WN in P63mc
functional: PET-MAD-S 1.6 (machine-learned potential)
unit cell volume: 47.38 Å³
number of formula units Z: 2

Cs4HFI2 in Cmmm
functional: BLYP
volume of the unit cell: 706.4 Å³
number of formula units Z: 2
volume per atom: 44.15 Å³

Al2InGa3N6 in P31m, no. 157
functional: DFT-PBEsol
cell volume V: 139.6 Å³
number of atoms in the cell: 12

AlInGa4As6 in Cm, no. 8
functional: DFT-PBEsol
unit cell volume: 564.8 Å³
number of formula units Z: 2

La4PdO8 in Cmmm
functional: DFT-HSE06
conventional cell volume: 369.9 Å³
number of formula units Z: 2

TaMo3W2Al2 in I4mm, no. 107
functional: OFR2
unit cell volume: 250.4 Å³
number of formula units Z: 2

Mo5Ge3 in I4/mcm
functional: DFT-r2SCAN
volume of the unit cell: 481.0 Å³
number of formula units Z: 4

CaZn in Pm-3m, no. 221
functional: DFT-r2SCAN
unit-cell volume: 48.73 Å³
number of formula units Z: 1

lithium azide in C2/m, no. 12
functional: mBEEF
unit cell volume (Z = 2): 87.73 Å³

Ti3Al6Ge in Cmmm
functional: DFT-PBEsol
volume of the unit cell (Z = 2): 313.4 Å³

NbZrMo2Si8 in Amm2, no. 38
functional: DFT-r2SCAN
unit cell volume (24 atoms): 357.2 Å³

Mn2CuAu3 in Cmmm, no. 65
functional: PET-OMat-S (machine-learned potential)
remark: doubtful: it relaxed to a cell whose proportions differ from the given one's by over 8%
volume of the unit cell: 191.5 Å³
number of atoms in the cell: 12
volume per atom: 15.96 Å³

Ba2V3O9 in P2_1, no. 4
functional: PET-OMat-S (machine-learned potential)
volume of the conventional unit cell: 446.0 Å³
number of formula units Z: 2

AgScF4 in P4/mmm, no. 123
functional: DFT-PBEsol
volume of the conventional unit cell: 101.3 Å³
number of atoms in the cell: 6

Ga3SbS3 in Cm, no. 8
functional: DFT-PBEsol
volume of the unit cell (14 atoms): 347.2 Å³
volume per atom: 24.80 Å³

Sr7Mn2O10 in R-3m
functional: DFT-r2SCAN
unit cell volume (hexagonal axes): 897.2 Å³
number of atoms in the cell: 57